Within AM05, Al2 Co1 Fe1 Mn2 Pt2 (space group P-4m2) is found to have a total magnetic moment per atom of 1.13 μB per atom.

Ba7 Ir6 O19 (space group C2/m) was studied in r2SCAN meta-GGA, where its compression modulus equals 113 GPa.

Within HSE06 hybrid DFT, a (20-1) slab of Cu2 Se1 Te2 Zr1 (space group C2/m) (Se-terminated, with Te beneath, from the bulk band edges) is found to have a surface electron affinity (EA) of 4.16 eV.

Within r2SCAN meta-GGA, amorphous Ge40S60 (remark: a learned potential made the glass) is found to have a static relative permittivity of 10.1.

Ir1 La1 Ni1 (space group P-6m2) was studied in r2SCAN meta-GGA, where its spectral width of the hyperbolic regime equals 0.00 eV and its mean interband ε″ (800–2500 nm) equals 32.

1T-hafnium(IV) sulfide (space group P-3m1) was studied in r2SCAN+rVV10, where its in-plane electron effective mass m*ab equals 0.48 mₑ and its electron effective mass me* along the c direction equals 2.5 mₑ.

In experiments on the interface of InP with InAs, the conduction band offset is 0.5 eV (InP's edge is the higher). InAs(110) [F-43m] covered by InP(110) [F-43m], fit 2 was studied in HSE06 hybrid DFT (remark: this method missed its lab check), where its band offset VBM(InP) − VBM(InAs) equals -0.45 eV and its band offset CBM(InP) − CBM(InAs) equals 0.65 eV.

A vacant O site in F1 Lu1 O3 Se1 (space group P21/m) (2e site (0.08, 0.25, 0.47)) was studied in HSE06 hybrid DFT, where its (2+/1+) level relative to the valence band maximum equals 1.38 eV, its (2+/1+) level's depth below the conduction band minimum equals 4.03 eV, its (1+/0) level relative to the valence band maximum equals 2.12 eV and its (1+/0) level's depth below the conduction band minimum equals 3.30 eV.